Au$_{7}$Bi$_{2}$ intermetallic (R$\bar{3}$m) by DFT-r2SCAN => Fermi-level density of states 0.18 per eV per atom
RbSbB$_{2}$O$_{6}$ (Cc) by DFT-r2SCAN (remark: signs depend on the cell's orientation) => linear electrooptic coefficient r11 (ionic term) 0.41 pm/V, linear electrooptic coefficient r23 (ionic term) 0.22 pm/V, linear electrooptic coefficient r13 (ionic term) -0.32 pm/V, linear electrooptic coefficient r31 (ionic term) -0.44 pm/V, linear electrooptic coefficient r42 (ionic term) 0.06 pm/V, linear electrooptic coefficient r51 (ionic term) -0.20 pm/V
CdAs$_{2}$(110) deposited on SnO$_{2}$(101) by r2SCAN+rVV10 => ideal work of separation (W$_{sep}$) 0.776 J m⁻², d$_{min}$ (film–substrate) 2.24 Å, interface dipole potential step ΔV -1.21 eV
LaPdCuGe$_{2}$ (lanthanum palladium copper germanide) (I$\bar{4}$m2) by DFT-r2SCAN => a-axis resistivity at room temperature 21 μΩ cm, c-axis resistivity at room temperature 11 μΩ cm
YAuAl$_{4}$ intermetallic (Cmcm) by DFT-r2SCAN => electronic density of states N(E$_{F}$) with SO coupling 0.27 per eV per atom
In$_{2}$AlCrSe$_{6}$ (indium aluminum chromium selenide) (C2/c) by DFT-r2SCAN => modulus of elasticity in shear 26.6 GPa, tensile modulus 69.4 GPa, Poisson's ratio (μ) 0.30, ρ$_{calc}$ 5.33 g/cm³, incompressibility K 58.4 GPa, A$_{U}$ 0.95
In$_{2}$ZnSe$_{2}$S$_{2}$ (P1) by r2SCAN+rVV10 and r2SCAN => Fröhlich polaron constant α of conduction electrons 0.510, electron-polaron binding energy E$_{b}$ 16 meV, m*$_{pol}$ (electron) 0.19 m₀, Fröhlich coupling constant α for holes 1.01, stabilisation energy of the hole polaron 31 meV, average LO phonon energy 30 meV
Zr3S4Te2 (P3m1), -2% biaxial strain in the (0001) plane by rVV10 (remark: without LO-TO splitting) => highest phonon wavenumber at q = 0 (without LO–TO splitting) 325 cm^-1